Simulation summary

r2SCAN predicts that Rh₂NiYB (space group P4/mmm) has a net magnetic moment of 0.00 μB/formula unit.

r2SCAN+rVV10 gives WNbO₃Cl₄ (space group Cm) (remark: the magnetic order is undecided) a net magnetic moment of 1.00 μB/formula unit.